cubic Co3InN (Pm-3m)
functional: r²SCAN
unit cell volume: 55.80 Å³
number of atoms in the cell: 5

rhombohedral Mg2HgZn2S5 (R3m)
functional: r²SCAN
volume of the unit cell (hexagonal axes): 660.2 Å³
number of atoms in the cell: 30

monoclinic MgPb2Br5Cl (Cm)
functional: PBEsol
unit cell volume (Z = 2): 545.3 Å³

InGaAlN3 (P3m1)
functional: PBEsol
conventional cell volume (6 atoms): 74.26 Å³
volume per atom: 12.38 Å³

RbKSiO3 (P21)
functional: PBEsol
volume of the unit cell (12 atoms): 198.7 Å³
volume per atom: 16.56 Å³

monoclinic ZrSnGeSiO8 (Pm)
functional: rigid-ion Morse (force field)
volume of the conventional unit cell: 127.2 Å³
number of atoms in the cell: 12

BaInAl3 (I4mm)
functional: r²SCAN
unit cell volume (Z = 2): 250.8 Å³

orthorhombic MgNiGe2 (Cmcm)
functional: r²SCAN
unit-cell volume: 249.6 Å³
number of atoms in the cell: 16
volume per atom: 15.60 Å³

GaIn5As3Sb3 (Pmm2)
functional: PBEsol
cell volume V (Z = 1): 364.3 Å³
volume per atom: 30.35 Å³

orthorhombic Cs2RuF2IBr3 (Fmm2)
functional: HSE06
unit-cell volume: 1296 Å³
number of formula units Z: 4
volume per atom: 35.99 Å³

rhombohedral Sc8B8N3Cl (R3m)
functional: r²SCAN
unit-cell volume (hexagonal axes): 673.8 Å³
number of atoms in the cell: 60

trigonal HfZr2O6 (P-3m1)
functional: PBEsol
unit-cell volume: 96.68 Å³
number of atoms in the cell: 9
volume per atom: 10.74 Å³

monoclinic La8(CN2)11I2 (C2/m)
functional: r²SCAN+rVV10
cell volume (Z = 2): 1444 Å³
volume per atom: 16.79 Å³

orthorhombic Li5MgNbN4 (Pmmn)
functional: r²SCAN
conventional cell volume (22 atoms): 228.6 Å³

orthorhombic CaCu3Pt2Ru2O12 (Pmmn)
functional: r²SCAN
unit-cell volume (40 atoms): 416.0 Å³
volume per atom: 10.40 Å³

rhombohedral Cs2K3CuBi2 (R3m)
functional: PBEsol
conventional cell volume (hexagonal axes, 24 atoms): 943.8 Å³